Computed values

With HISS, we obtain for trigonal Pd2Mg3 (space group P-3m1) (remark: without LO-TO splitting) a highest phonon wavenumber at q = 0 (without LO–TO splitting) of 274 1/cm. With r2SCAN with spin–orbit coupling, we obtain for tetragonal WMnIr6 (space group P4/mmm) an orbital moment of Mn for c-axis magnetisation of 0.100 μ_B, a W orbital moment for magnetization along [110] of -0.010 μ_B and a Mn orbital moment for magnetization along [110] of 0.065 μ_B. Calculations on amorphous (HfO2)0.827(BaO)0.126(Al2O3)0.047 with r2SCAN+rVV10 (remark: a learned potential made the glass; this method failed its lab check; its conductivities tend to be low) yield an Allen–Feldman thermal conductivity κAF at T = 100 K of 0.367 W m-1 K-1, an Allen–Feldman thermal conductivity κAF at T = 150 K of 0.498 W m-1 K-1, an Allen–Feldman thermal conductivity κAF at T = 200 K of 0.599 W m-1 K-1, an Allen–Feldman thermal conductivity κAF at T = 250 K of 0.674 W m-1 K-1, an Allen–Feldman thermal conductivity κAF at T = 400 K of 0.796 W m-1 K-1 and an Allen–Feldman thermal conductivity κAF at T = 500 K of 0.835 W m-1 K-1. With DFT-r2SCAN, we obtain for tetragonal ScPtCu2 (space group I4/mmm) a r2SCAN plasma frequency of 5.26 eV, a ρ(300 K) for 8 nm × 8 nm wire from r2SCAN of 17.6 uOhm cm, a Ziman resistivity ρe-ph at T = 77 K (r²SCAN) of 1.67 uOhm cm, a τ_Drude (300 K, r2SCAN) of 17.6 fs, a r2SCAN phonon-limited TCR at 300 K of 0.361 % per K and a r2SCAN electrical resistivity anisotropy ratio (max/min) of 1.35. Calculations on Ba8Ag5Au (space group I-4) with DFT-r2SCAN yield a B0 of 19 GPa. With DFT-r2SCAN, we obtain for orthorhombic Nb12IrSn3 (space group Pmmm) an Im ε_inter at ħω = 0.5 eV of 116, an Im ε_inter at ħω = 0.75 eV of 69, an Im ε_inter at ħω = 1 eV of 52, an Im ε_inter at ħω = 1.25 eV of 46, an Im ε_inter at ħω = 1.5 eV of 37 and an Im ε_inter at ħω = 2 eV of 30. With DFT-HSE06, we obtain for the phosphorus–silicon complex (P_{Si}–Si_{i}) in Si-I (remark: P_Si–Si_i(-1) has rearranged away from the named sites) a total spin moment for q = -1 of 0 μ_B. With DFT-r2SCAN, we obtain for orthorhombic Ca2NiRhZn (space group Imm2) an abs(CQ) for Ni of 17.2 MHz, a highest ν_NQR(Ni) of 8.76 MHz, an EFG Vzz (Rh) of -9.40 ×10²¹ V/m², an electric field gradient asymmetry η at the rhodium nucleus of 0.52, an EFG Vzz (Zn) of 7.67 ×10²¹ V/m² and an electric field gradient asymmetry η at the zinc nucleus of 0.61. Calculations on tetragonal Zr3AuZn2 (space group P4/mmm) with DFT-r2SCAN yield a real permittivity ε′ at 633 nm of -2.6 and an ε″(633 nm) of 24. With DFT-r2SCAN, we obtain for tetragonal Fe2CoP (space group I-4) a Fe 3d PDOS per atom integrated over occupied states of 6.8, an occupied Fe 3d band center relative to the Fermi level of -2.95 eV, a Co 3d PDOS per atom integrated over occupied states of 7.9, an occupied Co 3d band center relative to the Fermi level of -2.58 eV, a P 3p PDOS per atom integrated over occupied states of 3.9 and an occupied P 3p band center relative to the Fermi level of -6.01 eV. With r2SCAN+U, we obtain for the (001) surface of Zn3Mn9O16 (space group P-4m2) a H2O adsorption energy (ΔE_ads) at a cationic metal or metalloid center of -0.86 eV and a NH3 adsorption energy (ΔE_ads) at a cationic metal or metalloid center of -0.98 eV. Calculations on tetragonal Ba2AgZn (space group P4/mmm) with DFT-r2SCAN yield a Ba–Ag nearest-neighbor distance of 3.53 Å and a Ba–Zn nearest-neighbor distance of 3.53 Å. Calculations on rhombohedral NiPt2Cu (space group R-3m) with DFT-r2SCAN yield a d(log moment)/d(log volume) of 0.83 and a hydrostatic bulk modulus of 218 GPa. Calculations on a (10-10)-oriented hexagonal LiErGe surface (space group P-62m) (outermost layer Ge, subsurface Er) with DFT-r2SCAN yield a vacuum work function of 4.24 eV. Calculations on monoclinic Ca3Er2UN6 (space group C2/m) with DFT-r2SCAN yield an energy separation ΔE to the next valence band of 0.01 eV. Calculations on orthorhombic Sc2Rh3Si5 (space group Ibam) with DFT-r2SCAN yield an electronic DOS at the Fermi energy of 0.37 per eV per atom.